Simulation summary

Compound, Symmetry, Functional, Convex hull distance ΔE_hull [meV atom⁻¹], E_coh [eV/atom], Electronic DOS g(EF) [per eV per atom], Bare Sommerfeld coefficient [mJ/(mol K²)], ρ [g/cc]
trigonal BaSrCu₂As₂, P3̄m1, DFT-r2SCAN, 1, 3.82, 0.06, 0.84, 5.87